| Crystal | Symmetry | Theory | 300 K resistivity of 8-nm-wide square nanowires calculated with the r²SCAN functional [uOhm cm] |
|---|---|---|---|
| ScMgCuAu | F-43m | r2SCAN meta-GGA | 21.5 |